crystal & symmetry & method & unit cell volume (26 atoms) [Å³] \\
\hline
tetragonal DyCr$_{4}$Al$_{8}$ & I4/mmm & r²SCAN+rVV10 & 417.8 \\